Simulation summary

## VSi2 on top of GaN (0001)
r2SCAN results
interfacial energy γ: 2.41 J/m^2

## Rh2Si on top of GaSb (110)
r2SCAN results
interfacial energy γ: 0.69 J/m^2

## Rh2Si on top of BeTe (110)
r2SCAN results
interfacial energy γ: 1.07 J/m^2

## Lu3Si5 on top of BAs (001)
r2SCAN results
interfacial energy γ: 0.28 J/m^2